Calculated properties

According to r2SCAN, orthorhombic PtCoMnHf [Pmmm] (remark: another spin order may be lower) has a total spin moment of 4.00 μB per formula unit.
At the TASK level, cubic V₂CuO₄ [Fd3̄m] (remark: not the ground state) shows a total spin moment of 3.00 μB per formula unit.
At the r2SCAN level, TlPb6BiNiSi6O21 [R32] (remark: the magnetic order is undecided) shows a total spin moment of 0.00 μB per formula unit.
According to r2SCAN, Fe3Ir4Ga [P-3m1] (remark: the magnetic order is undecided) has a total spin moment of 1.64 μB per formula unit.
According to PBE, Sr2CoGe6 [C2/m] has a total spin moment of 0.00 μB per formula unit.
According to r2SCAN, tetragonal Mo₂Nb₃ [I4/mmm] has a total spin moment of 0.00 μB per formula unit.
According to LDA+SOC, monoclinic AlPt₂Co₂ [C2/m] (remark: another spin order may be lower) has a total spin moment of 2.87 μB per formula unit.
According to r2SCAN, Hf5MnSn2 [I4/mcm] has a total spin moment of 0.54 μB per formula unit.
At the r2SCAN level, cubic Sn₃Al₄Ga₆Mg₃P₁₆ [P4̄3n] shows a total spin moment of 0.00 μB per formula unit.
According to HISS, cubic FeSc [Pm3̄m] has a total spin moment of 1.56 μB per formula unit.
At the r2SCAN+rVV10 level, monoclinic Ga₂Zn₂CuLiSi₆S₆ [C2/m] shows a total spin moment of 0.00 μB per formula unit.
At the PBE level, orthorhombic NiPdCo₂ [Cmmm] (remark: another spin order may be lower) shows a total spin moment of 4.55 μB per formula unit.
According to r2SCAN, orthorhombic manganese silicon nitride [Pca2₁] has a total spin moment of 0.00 μB per formula unit.
According to r2SCAN, zeta-Mn2N [Pbcn] has a total spin moment of 0.00 μB per formula unit.
At the LDA level, Fe3RuPtNi [P3m1] (remark: not the ground state) shows a total spin moment of 6.56 μB per formula unit.
According to LDA, CoNi3Al2 [P4mm] has a total spin moment of 0.07 μB per formula unit.
According to r2SCAN, ZrMo2N4 [Pnnm] has a total spin moment of 0.00 μB per formula unit.
At the r2SCAN level, full-Heusler MnRu₂Si shows a total spin moment of 0.00 μB per formula unit.
According to r2SCAN, Sr2BiAlO6 [Fm-3m] has a total spin moment of 0.00 μB per formula unit.
According to r2SCAN, cubic InIrNiZr [F4̄3m] has a total spin moment of 0.00 μB per formula unit.
According to r2SCAN, orthorhombic Ni₂Mn [Pnma] has a total spin moment of 0.14 μB per formula unit.
At the r2SCAN level, HfFe8Al4 [I4/mmm] shows a total spin moment of 18.82 μB per formula unit.
According to r2SCAN, Ni4PdPt3 [P4mm] has a total spin moment of 4.75 μB per formula unit.
According to r2SCAN+rVV10, LuAl3Se6 [C2/m] has a total spin moment of 0.00 μB per formula unit.